Computed values

Within r2SCAN+rVV10, Sr₂GeSe₄ (#40) is found to have a volume of the unit cell of 806.4 Å³, a number of atoms in the cell of 28 and a volume per atom of 28.80 Å³.